DFT results

Pd3Ag8 (C2/m) by PBEsol+DMFT -> electronic specific-heat coefficient γ 6.39 mJ/(mol K²)